Calculated properties

Formula, Space group, Method, Remark, Result
O2Ti, No. 227, PBE+U, -, volume of the unit cell 616.4 Å³; number of formula units Z 8
S2SeTeTi2, No. 156, r²SCAN+rVV10, -, unit cell volume 130.9 Å³; number of formula units Z 1
AuGaTe2, No. 72, PET-OMAD-S+D3(BJ) (machine-learned potential), doubtful: it relaxed to a cell whose proportions differ from the given one's by over 8%, unit-cell volume 400.3 Å³; number of atoms in the cell 16
B4Sc3Si, No. 47, r²SCAN, -, unit cell volume (Z = 1) 93.20 Å³
Ag3Co2PdSn2, No. 6, PET-OMat-S (machine-learned potential), -, cell volume V 134.3 Å³; number of formula units Z 1
CuPdV3, No. 42, r²SCAN+SOC, -, cell volume (20 atoms) 263.6 Å³
Ag2Bi2La2O22Sb3Ta3, No. 195, r²SCAN, -, conventional cell volume 887.4 Å³; number of formula units Z 2; volume per atom 13.05 Å³
cubic CsGeI3, Pm-3m, rVV10+SOC, -, volume of the conventional unit cell 210.8 Å³; number of formula units Z 1
Cu2ZnPtO4, Cmmm, r²SCAN+U, -, unit cell volume (16 atoms) 185.0 Å³
In2Na3S6Sc, No. 12, DFT-LDA, -, unit-cell volume 476.8 Å³; number of formula units Z 2
Ba2F12HfZr, No. 21, PET-MAD-S 1.6 (machine-learned potential), -, volume of the unit cell (32 atoms) 476.5 Å³
Ge2Si3, No. 166, PET-OMAD-S (machine-learned potential), -, volume of the unit cell (hexagonal axes) 629.2 Å³; number of formula units Z 6